Computed values

* K2CrF8 [C2/m]: HSE06 hybrid DFT largest unsigned sphere-projected magnetic moment among chromium sites 0.84 μ_B, largest unsigned sphere-projected magnetic moment among fluorine sites 0.48 μ_B
* Li6Co2O7 [P-1]: HSE06 hybrid DFT largest unsigned sphere-projected magnetic moment among cobalt sites 0.96 μ_B
* AgTi2Te4 [P2/m]: HSE06 hybrid DFT largest unsigned sphere-projected magnetic moment among titanium sites 0.87 μ_B
* V3SeI3Br4 [P1]: HSE06 hybrid DFT largest unsigned sphere-projected magnetic moment among vanadium sites 1.92 μ_B
* K3Mg2VF9 [P-3m1]: HSE06 hybrid DFT largest unsigned sphere-projected magnetic moment among vanadium sites 2.27 μ_B
* Ni2FeNbO6 [R3]: HSE06 hybrid DFT largest unsigned sphere-projected magnetic moment among iron sites 3.96 μ_B, largest unsigned sphere-projected magnetic moment among nickel sites 1.70 μ_B, largest unsigned sphere-projected magnetic moment among oxygen sites 0.13 μ_B
* Cu6PaO8Cl [Fm-3m]: HSE06 hybrid DFT largest unsigned sphere-projected magnetic moment among copper sites 0.72 μ_B
* MnGeF6 [Fm-3m]: HSE06 hybrid DFT largest unsigned sphere-projected magnetic moment among manganese sites 4.29 μ_B
* CuZn2TeO6 [P2_1/c]: HSE06 hybrid DFT largest unsigned sphere-projected magnetic moment among copper sites 0.74 μ_B
* V5W(PO4)6 [P1]: HSE06 hybrid DFT largest unsigned sphere-projected magnetic moment among vanadium sites 2.31 μ_B, largest unsigned sphere-projected magnetic moment among tungsten sites 0.41 μ_B
* Rb3Li2HgF9 [P-3m1]: HSE06 hybrid DFT largest unsigned sphere-projected magnetic moment among mercury sites 0.58 μ_B, largest unsigned sphere-projected magnetic moment among fluorine sites 0.24 μ_B
* Mn3Al2Si3O12 [Ia-3d]: HSE06 hybrid DFT largest unsigned sphere-projected magnetic moment among manganese sites 4.36 μ_B
* Na2CeCuF8 [P-1]: HSE06 hybrid DFT largest unsigned sphere-projected magnetic moment among copper sites 0.81 μ_B
* CsLiRhF6 [P312]: HSE06 hybrid DFT largest unsigned sphere-projected magnetic moment among rhodium sites 0.62 μ_B
* Na2Cu2TiTe4 [C2/m]: HSE06 hybrid DFT largest unsigned sphere-projected magnetic moment among titanium sites 0.28 μ_B
* NH4FeBP2O8(OH) [P21/c]: HSE06 hybrid DFT largest unsigned sphere-projected magnetic moment among iron sites 4.08 μ_B
* CoP4O11 [P2_1/c]: HSE06 hybrid DFT largest unsigned sphere-projected magnetic moment among cobalt sites 2.67 μ_B
* MnZrBr6 [P-31c]: HSE06 hybrid DFT largest unsigned sphere-projected magnetic moment among manganese sites 4.55 μ_B
* AuSe4S2Br2 [P-1]: HSE06 hybrid DFT largest unsigned sphere-projected magnetic moment among gold sites 0.33 μ_B, largest unsigned sphere-projected magnetic moment among bromine sites 0.13 μ_B
* BiCr2TaO8 [Cmmm]: HSE06 hybrid DFT largest unsigned sphere-projected magnetic moment among chromium sites 2.44 μ_B
* BaNbV2O8 [C2/m]: HSE06 hybrid DFT largest unsigned sphere-projected magnetic moment among vanadium sites 0.26 μ_B, largest unsigned sphere-projected magnetic moment among niobium sites 0.22 μ_B
* Sr4AlIrO8 [P2_1/c]: HSE06 hybrid DFT largest unsigned sphere-projected magnetic moment among iridium sites 0.88 μ_B, largest unsigned sphere-projected magnetic moment among oxygen sites 0.21 μ_B
* MgFeGaO4 [Imma]: HSE06 hybrid DFT largest unsigned sphere-projected magnetic moment among iron sites 4.07 μ_B, largest unsigned sphere-projected magnetic moment among oxygen sites 0.19 μ_B
* Fr2CoF6 [Fm-3m]: HSE06 hybrid DFT largest unsigned sphere-projected magnetic moment among cobalt sites 0.93 μ_B